DFT results

1. Sc4PdIn12 (Im-3m, cubic): r²SCAN formation energy -0.4 eV atom⁻¹
2. LaMoN3 (Ama2, orthorhombic): r²SCAN distance to the convex hull 18 meV atom⁻¹, cohesive energy per atom 5.87 eV atom⁻¹, crystallographic density Dx 5.65 g/cm³
3. R-3m RbTmS2(10-14)/P2_1/c As2S3(010): r2SCAN+rVV10 work of separation 0.378 J m-2, shortest nearest-neighbor distance across the interface 3.16 angstrom, interfacial dipole shift -0.828 eV
4. Ag2SnTeS2 (Imm2, orthorhombic), free carriers (electrons): HSE06 + spin-orbit coupling max. power factor/τ (T = 300 K) 5.3 ×10¹⁰ W/(m K² s), max. power factor/τ (T = 600 K) 18 ×10¹⁰ W/(m K² s), max. power factor/τ (T = 900 K) 32 ×10¹⁰ W/(m K² s)
5. SrAg3Ge2 (C2/m, monoclinic): r²SCAN color coordinate L* 73, a* (CIELAB colour) 3, b* (CIELAB color) 4, chroma (C*ab) 5
6. BaPt4As6 (C2/c, monoclinic), evaluated at temperature T = 600 K: r²SCAN κ_lat (a axis) 4.4 W/m-K, lattice thermal conductivity along [010] 4.7 W/m-K, lattice part of the thermal conductivity along c 4.0 W/m-K
7. Li4PmTm3Te8 (R-3m): r2SCAN+rVV10 volume 28 Å³/atom
8. Ta3NbGe2C2 (P3m1, trigonal): r²SCAN formation energy -0.6 eV atom⁻¹
9. Ge3C (P3m1, trigonal): GFN1-xTB (tight binding) softest optical mode frequency at q = 0 (negative if unstable) 60.03 cm-1
10. C6H3I3 (P2_12_12_1, orthorhombic), pressurized to 4.5 GPa: r²SCAN effective mass of electrons 1.10 m0
11. Sc12Ni5In (Immm, orthorhombic): the RPA on formation and cohesion (on r2SCAN's orbitals) E_coh (RPA) 4.30 eV atom⁻¹
12. FeRh4Zn3 (Pmmm, orthorhombic): r²SCAN d ln μ/d ln V of the magnetic moment μ 0.54, bulk modulus (K) 199 GPa
13. ScMn6Ga2Ge4 (P-6m2, hexagonal): r²SCAN calculated bandgap energy 0.0 eV
14. Co3P6O20 (C2221): r2SCAN+U distance to the convex hull 88 meV atom⁻¹, crystallographic density Dx 2.78 g/cm³
15. NbNiGe (I4/mmm): r²SCAN color coordinate L* 78, a* (CIELAB colour) 1, b* (CIELAB color) -1, chroma (C*ab) 1
16. Ru2AuAl3 (Cmmm, orthorhombic): r²SCAN C11 353 GPa, C12 122 GPa, C13 134 GPa, C22 325 GPa, C23 135 GPa, C33 335 GPa
17. CsMnGaF6 (Imma, orthorhombic): r2SCAN+U Ga 4p electron count per atom (filled states) 0.6, centre of gravity of the occupied Ga 4p states with respect to the top of the valence band -6.20 eV, F 2p electron count per atom (filled states) 5.7, centre of gravity of the occupied F 2p states with respect to the top of the valence band -4.53 eV
18. TaTi2Al4 (I4/mmm, tetragonal): PET-MAD-S 1.6 (machine-learned potential) softest optical mode frequency at q = 0 (negative if unstable) 111.7 cm-1
19. ZrGa2-type TiAl2, neutral vacant Al site, 2a position, fractional coordinates 0, 0, 0, aluminum-rich environment: r²SCAN formation energy 2.0 eV
20. a-Al0.54Sr0.29Si0.17O1.44: HSE06 (remark: a learned potential made the glass) calculated band gap Eg including band-tail states 5.138 eV
21. La4N2S3 (Pnnm, orthorhombic), free carriers (electrons): HSE06 + spin-orbit coupling thermopower at 600 K for a doping level of 1e+18 cm⁻³ -594 μV/K, thermopower at 600 K for a doping level of 1e+19 cm⁻³ -396 μV/K, thermopower at 600 K for a doping level of 1e+20 cm⁻³ -208 μV/K, thermopower at 600 K for a doping level of 1e+21 cm⁻³ -57 μV/K
22. La2Rh3Al (R-3m, rhombohedral): MACE-MPA-0 (machine-learned potential) bulk modulus B0 111 GPa
23. HgMnF6 (R-3, rhombohedral): r2SCAN+U depth of the other spin channel's band edge below the valence band maximum 0.08 eV, fully spin-polarised energy range at the bottom of the conduction band 0.57 eV
24. Li2Mn2As2H (I4/mmm, tetragonal): r²SCAN imaginary part of the dielectric constant due to interband transitions at 0.5 eV 11, imaginary part of the dielectric constant due to interband transitions at 0.75 eV 8.6, imaginary part of the dielectric constant due to interband transitions at 1 eV 10, imaginary part of the dielectric constant due to interband transitions at 1.25 eV 13, imaginary part of the dielectric constant due to interband transitions at 1.5 eV 11, imaginary part of the dielectric constant due to interband transitions at 2 eV 7.2
25. FrV2Cl8 (C2/m): r2SCAN+U+rVV10 site-resolved magnetic moment (V) 1.32 μB
26. Hf3Zr2N4 (C2/m, monoclinic), O interstitial: r²SCAN binding energy (BE) of one additional O atom 5.09 eV, V(host + one O atom) − V(host) -0.2 Å^3, change in total magnetization of the cell upon insertion of one O atom 0.00 μB
27. WHBr6 (P-1, triclinic): r2SCAN+U+rVV10 shifted to the HSE06 gap refractive index at 69° from [001] at a wavelength of 589 nm 2.35, refractive index at 29° from [001] at a wavelength of 589 nm 2.60, refractive index at 589 nm in a direction 25° from the a axis 2.64
28. Cd2SeTe(110) covered by Ta: r²SCAN interfacial energy γ 0.674 J m-2
29. Ta3O7F (Cmmm, orthorhombic), positive charge carriers (holes): HSE06 + spin-orbit coupling thermopower at 900 K for a doping level of 1e+18 cm⁻³ 798 μV/K, thermopower at 900 K for a doping level of 1e+19 cm⁻³ 600 μV/K, thermopower at 900 K for a doping level of 1e+20 cm⁻³ 402 μV/K, thermopower at 900 K for a doping level of 1e+21 cm⁻³ 207 μV/K
30. CsAmCdPo3 (Cmcm, orthorhombic): r2SCAN+rVV10 magnitude of ms(Am) with SOC 6.20 μB
31. Fe6BSi2 (P-62m, hexagonal), (0001)-plane biaxial strain: +3%, cell clamped out of plane: PBEsol+DMFT maximum long-time d-shell magnetic moment in the paramagnetic phase 1.665 μB, highest instantaneous on-site magnetic moment of the d electrons 2.225 μB, quasiparticle mass enhancement 3.895
32. SrZr4(PO4)6 (R-3, rhombohedral), N-on-O substitution, frac. coords [0.0, 0.18, 0.09], Wyckoff symbol 18f: r2SCAN with HSE06 band edges E_ZPL (electron capture, initial charge 0) 3.71 eV, Franck–Condon relaxation energy on electron trapping by the 0 charge state 1.59 eV, average vibrational quantum for electron capture by a centre of charge 0 80 meV, Huang–Rhys factor (lower bound) for electron capture in the 0 charge state 20.0, vertical emission energy for radiative electron capture by the 0 state 2.12 eV